Compound; Symmetry; System; Method; Remark; Result
Co8W; I4/mmm; -; DFT (r2SCAN); -; "bare plasma frequency ωpl 4.14 eV; rms band velocity at the Fermi level 2.74 ×10⁵ m/s; electrical resistivity times electron MFP 8.77 ×10⁻¹⁶ Ω m²; plasma frequency along the direction where it is lowest 3.59 eV; ħω_p (max) 5.05 eV; best-axis ρλ 6.02 ×10⁻¹⁶ Ω m²"
Al4NPAs2; P-42m; biaxial ε∥ = -1%, (001) plane; DFT (LDA); -; DOS near EF (about ±0.2 eV) 0.041 states/eV per atom
trigonal ZrS2 (0001)/hexagonal MgTe (10-10); -; -; r2SCAN+rVV10; -; "work of separation (WoS) 0.223 J/m^2; shortest distance across the interface 2.67 Å; interface dipole Δ -0.269 eV"
Zn2BaO3; Immm; temp. 300 K; DFT (r2SCAN); -; "lattice thermal conductivity along the a axis 4.3 W/(m·K); phonon thermal conductivity along b 4.0 W/(m·K); lattice thermal conductivity along the c axis 3.9 W/(m·K)"
BiSr4I5; C2/m; C_Bi center; hybrid DFT (HSE06); further charges may be stable; "(0/−1) CTL above the VBM 0.59 eV; (0/−1) CTL below the CBM 1.39 eV"
GeSe2O6; Pa-3; As_Ge center; r2SCAN with HSE06 band edges; -; "(+1/−1) CTL above the VBM 3.64 eV; (+1/−1) CTL below the CBM 1.45 eV"
CuLa3O2S3; Pnma; Zr_La center, Wyckoff 4c, x = 0.29, y = 0.25, z = 0.39; r2SCAN with HSE06 band edges; further charges may be stable; "unpaired-electron count n_unp at a net charge of +1 0.00; unpaired-electron count n_unp at a net charge of 0 1"
SiO2/W3Ag interface; -; -; DFT (r2SCAN); a learned potential made the glass; "metal gate effective work function 3.926 eV; work function of the metal surface exposed by separating the interface 3.939 eV; W_sep (unrelaxed) 1.019 J/m^2"
Mo3W; R-3m; -; DFT (r2SCAN); -; "average Bader charge of W -0.17 e; average Bader charge of Mo 0.06 e"
PaCdCl6; R-3; -; r2SCAN+rVV10; -; "energy above the convex hull 35 meV/atom; cohesive energy (E_coh) 3.94 eV per atom; density 4.25 g/cm³; formation energy with SOC -1.934 eV per atom"
olivine-type Mg2SiSe4; -; Si_Se center, Wyckoff position 8d at (0.17, 0.52, 0.25); DD-RSH-CAM; further charges may be stable; "(0/−1) CTL above the VBM 2.39 eV; (0/−1) CTL below the CBM 1.18 eV; (−1/−2) CTL above the VBM 2.91 eV; (−1/−2) CTL below the CBM 0.65 eV"
PtGaSb; F-43m; -; DFT (r2SCAN); -; "average Bader charge of Pt -1.15 e; average Bader charge of Ga 0.63 e; average Bader charge of Sb 0.53 e"